Computed values

According to spin-polarised G₀W₀@r2SCAN, MgMnP2O6 (P312) (start: r²SCAN) has a lowest empty d level relative to the conduction band minimum (G0W0 on top of r²SCAN) of 0.00 eV. According to spin-polarised G₀W₀@r2SCAN, alpha-FeSO4 (start: r²SCAN) has a lowest empty d level relative to the conduction band minimum (G0W0 on top of r²SCAN) of 0.00 eV.